Computed values

| crystal | space group | theory | formation energy per atom [eV per atom] |
|---|---|---|---|
| triclinic C22H24N4O4Zn | P-1 | r2SCAN+rVV10 | -0.17 |
| YPt2In | P63/mmc | DFT-r2SCAN | -1.07 |